First-principles data

Crystal; Symmetry; Theory; Result
BaPt3; R-3m; DFT-r2SCAN; "Drude plasma frequency 5.53 eV; r.m.s. Fermi speed 7.88 ×10⁵ m/s; ρ·λ 13.1 ×10⁻¹⁶ Ω m²; ω_p,min 1.53 eV; highest plasma frequency ω_p in any direction 6.68 eV; resistivity–mean free path product along the best axis 8.98 ×10⁻¹⁶ Ω m²"
CaGa2Pt4; P42/mnm; DFT-r2SCAN; "Drude plasma frequency 5.10 eV; r.m.s. Fermi speed 6.98 ×10⁵ m/s; ρ·λ 13.7 ×10⁻¹⁶ Ω m²; ω_p,min 3.86 eV; highest plasma frequency ω_p in any direction 6.94 eV; resistivity–mean free path product along the best axis 7.55 ×10⁻¹⁶ Ω m²"
AuCaCdIn; Cmc21; DFT-r2SCAN; "Drude plasma frequency 4.54 eV; r.m.s. Fermi speed 6.96 ×10⁵ m/s; ρ·λ 17.9 ×10⁻¹⁶ Ω m²; ω_p,min 3.81 eV; highest plasma frequency ω_p in any direction 5.14 eV; resistivity–mean free path product along the best axis 14.5 ×10⁻¹⁶ Ω m²"
BaPd2Al9; P6/mmm; DFT-r2SCAN; "Drude plasma frequency 3.84 eV; r.m.s. Fermi speed 5.88 ×10⁵ m/s; ρ·λ 21.2 ×10⁻¹⁶ Ω m²; ω_p,min 3.66 eV; highest plasma frequency ω_p in any direction 4.18 eV; resistivity–mean free path product along the best axis 18.7 ×10⁻¹⁶ Ω m²"
FePd3; Pmmn; DFT-r2SCAN; "Drude plasma frequency 4.67 eV; r.m.s. Fermi speed 5.54 ×10⁵ m/s; ρ·λ 15.4 ×10⁻¹⁶ Ω m²; ω_p,min 4.34 eV; highest plasma frequency ω_p in any direction 4.96 eV; resistivity–mean free path product along the best axis 13.7 ×10⁻¹⁶ Ω m²"
Au4Ba3In4; Immm; DFT-r2SCAN; "Drude plasma frequency 3.90 eV; r.m.s. Fermi speed 5.26 ×10⁵ m/s; ρ·λ 18.4 ×10⁻¹⁶ Ω m²; ω_p,min 3.22 eV; highest plasma frequency ω_p in any direction 4.20 eV; resistivity–mean free path product along the best axis 14.7 ×10⁻¹⁶ Ω m²"
PTaV2; Cmcm; DFT-r2SCAN; "Drude plasma frequency 3.46 eV; r.m.s. Fermi speed 3.61 ×10⁵ m/s; ρ·λ 15.6 ×10⁻¹⁶ Ω m²; ω_p,min 3.39 eV; highest plasma frequency ω_p in any direction 3.53 eV; resistivity–mean free path product along the best axis 15.0 ×10⁻¹⁶ Ω m²"
Au2In3RhY3; P-62m; DFT-r2SCAN; "Drude plasma frequency 3.74 eV; r.m.s. Fermi speed 4.72 ×10⁵ m/s; ρ·λ 17.5 ×10⁻¹⁶ Ω m²; ω_p,min 2.79 eV; highest plasma frequency ω_p in any direction 5.14 eV; resistivity–mean free path product along the best axis 8.84 ×10⁻¹⁶ Ω m²"
IrSnBi; F-43m; DFT-r2SCAN; "Drude plasma frequency 5.31 eV; r.m.s. Fermi speed 6.47 ×10⁵ m/s; ρ·λ 12.5 ×10⁻¹⁶ Ω m²"
Ti5Te; P-62m; DFT-r2SCAN; "Drude plasma frequency 2.87 eV; r.m.s. Fermi speed 2.38 ×10⁵ m/s; ρ·λ 15.4 ×10⁻¹⁶ Ω m²; ω_p,min 2.68 eV; highest plasma frequency ω_p in any direction 3.21 eV; resistivity–mean free path product along the best axis 11.0 ×10⁻¹⁶ Ω m²"
EuPdAt4O12; C2; DFT-r2SCAN; "Drude plasma frequency 0.95 eV; r.m.s. Fermi speed 1.10 ×10⁵ m/s; ρ·λ 116 ×10⁻¹⁶ Ω m²; ω_p,min 0.52 eV; highest plasma frequency ω_p in any direction 1.25 eV; resistivity–mean free path product along the best axis 75.4 ×10⁻¹⁶ Ω m²"
Ga3Ti4W; I4/mmm; DFT-r2SCAN; "Drude plasma frequency 2.42 eV; r.m.s. Fermi speed 2.44 ×10⁵ m/s; ρ·λ 21.5 ×10⁻¹⁶ Ω m²; ω_p,min 2.28 eV; highest plasma frequency ω_p in any direction 2.49 eV; resistivity–mean free path product along the best axis 20.1 ×10⁻¹⁶ Ω m²"
rock-salt EuO; -; DFT-r2SCAN; "Drude plasma frequency 1.34 eV; r.m.s. Fermi speed 1.56 ×10⁵ m/s; ρ·λ 53.9 ×10⁻¹⁶ Ω m²; spin polarisation of the current 3 %"
CuGeMn2Sn; Pmma; DFT-r2SCAN; "Drude plasma frequency 2.98 eV; r.m.s. Fermi speed 3.70 ×10⁵ m/s; ρ·λ 22.4 ×10⁻¹⁶ Ω m²; ω_p,min 1.99 eV; highest plasma frequency ω_p in any direction 3.65 eV; resistivity–mean free path product along the best axis 17.7 ×10⁻¹⁶ Ω m²"
OOsSc3; Cmcm; DFT-r2SCAN; "Drude plasma frequency 2.50 eV; r.m.s. Fermi speed 2.33 ×10⁵ m/s; ρ·λ 20.6 ×10⁻¹⁶ Ω m²; ω_p,min 1.66 eV; highest plasma frequency ω_p in any direction 3.50 eV; resistivity–mean free path product along the best axis 12.2 ×10⁻¹⁶ Ω m²"
K4NaMg3F12; Im-3m; DFT-r2SCAN; "Drude plasma frequency 0.94 eV; r.m.s. Fermi speed 0.89 ×10⁵ m/s; ρ·λ 51.3 ×10⁻¹⁶ Ω m²; spin polarisation of the current -100 %"
Ga8Zn; I4/mmm; DFT-r2SCAN; "Drude plasma frequency 11.28 eV; r.m.s. Fermi speed 15.1 ×10⁵ m/s; ρ·λ 6.16 ×10⁻¹⁶ Ω m²; ω_p,min 10.46 eV; highest plasma frequency ω_p in any direction 12.76 eV; resistivity–mean free path product along the best axis 4.90 ×10⁻¹⁶ Ω m²"
GaMn8V3; P3m1; DFT-r2SCAN; "Drude plasma frequency 1.91 eV; r.m.s. Fermi speed 1.55 ×10⁵ m/s; ρ·λ 28.4 ×10⁻¹⁶ Ω m²; ω_p,min 1.28 eV; highest plasma frequency ω_p in any direction 2.15 eV; resistivity–mean free path product along the best axis 23.2 ×10⁻¹⁶ Ω m²"
Y3AuSe2; Immm; r²SCAN+rVV10; "Drude plasma frequency 3.14 eV; r.m.s. Fermi speed 3.47 ×10⁵ m/s; ρ·λ 19.0 ×10⁻¹⁶ Ω m²; ω_p,min 2.58 eV; highest plasma frequency ω_p in any direction 3.85 eV; resistivity–mean free path product along the best axis 13.7 ×10⁻¹⁶ Ω m²"
Nb2WZn; P4/mmm; DFT-r2SCAN; "Drude plasma frequency 3.69 eV; r.m.s. Fermi speed 5.20 ×10⁵ m/s; ρ·λ 19.8 ×10⁻¹⁶ Ω m²; ω_p,min 3.38 eV; highest plasma frequency ω_p in any direction 3.83 eV; resistivity–mean free path product along the best axis 18.4 ×10⁻¹⁶ Ω m²"
AgBaMg4; Pmma; DFT-r2SCAN; "Drude plasma frequency 3.93 eV; r.m.s. Fermi speed 4.94 ×10⁵ m/s; ρ·λ 18.1 ×10⁻¹⁶ Ω m²; ω_p,min 2.42 eV; highest plasma frequency ω_p in any direction 4.86 eV; resistivity–mean free path product along the best axis 12.5 ×10⁻¹⁶ Ω m²"
IrInSn3; Pmma; DFT-r2SCAN; "Drude plasma frequency 4.72 eV; r.m.s. Fermi speed 7.04 ×10⁵ m/s; ρ·λ 16.2 ×10⁻¹⁶ Ω m²; ω_p,min 4.18 eV; highest plasma frequency ω_p in any direction 5.12 eV; resistivity–mean free path product along the best axis 13.3 ×10⁻¹⁶ Ω m²"
Ge2Mn2Sm; I4/mmm; DFT-r2SCAN; "Drude plasma frequency 1.68 eV; r.m.s. Fermi speed 1.93 ×10⁵ m/s; ρ·λ 38.7 ×10⁻¹⁶ Ω m²; ω_p,min 1.56 eV; highest plasma frequency ω_p in any direction 1.90 eV; resistivity–mean free path product along the best axis 36.5 ×10⁻¹⁶ Ω m²"
Co2PdTi3; P4/mmm; DFT-r2SCAN; "Drude plasma frequency 3.29 eV; r.m.s. Fermi speed 2.91 ×10⁵ m/s; ρ·λ 14.5 ×10⁻¹⁶ Ω m²; ω_p,min 1.06 eV; highest plasma frequency ω_p in any direction 3.96 eV; resistivity–mean free path product along the best axis 10.1 ×10⁻¹⁶ Ω m²"